Computed values

Compound	Symmetry	Case	Method	Result
K-Au-In compound KAu₄In₆	P6̄m2	-	r2SCAN	shortest Au–In bond length 2.82 Å; shortest K–In bond length 3.55 Å
Sc-Ni-Rh compound Sc₄Ni₂Rh	R3̄m	-	r2SCAN	density of states at the Fermi level 0.49 per eV per atom
In5Ga2Sn4	C2/m	-	r2SCAN	partial DOS of In 5s states at EF per eV and In atom 0.091; partial DOS of In 5p states at EF per eV and In atom 0.32; partial DOS of Ga 4s states at EF per eV and Ga atom 0.095; partial DOS of Ga 4p states at EF per eV and Ga atom 0.26; partial DOS of Sn 5s states at EF per eV and Sn atom 0.074; partial DOS of Sn 5p states at EF per eV and Sn atom 0.36
ordered Ba₀.₂₅Sr₀.₇₅ClI	I4mm	-	r²SCAN+SOC	calculated smallest valence-to-conduction band gap at the same k-point 3.368 eV
C₂H₄K₂N₂O₅	P2₁/c	-	r²SCAN+rVV10	stiffness coefficient c46 -1.7 GPa
AlBN2	Pm	+0.75% biaxial strain in the (100) plane	LDA	ΔE vs. the undeformed cell 0.901 meV/atom; average in-plane stress (σxx + σyy)/2 (tensile > 0) 2.288 GPa
MnAlB	C2/m	+1.2% biaxial strain in the (001) plane	HISS	calculated bandgap energy 0.96 eV
palladium gold telluride Pd₃AuTe₈	C2/m	copper substitutional on gold, 1/4 substitution	HSE06	electronic DOS in a window of about ±0.4 eV centered on the Fermi energy 0.396 states/eV per atom